First-principles data

- MgK2Br4 [I4/mmm]: DFT-r2SCAN magnetization M 0.00 μ_B/atom
- Mg2SrAs2 [P-3m1]: DFT-PBEsol atomic volume 24.6 Å3/atom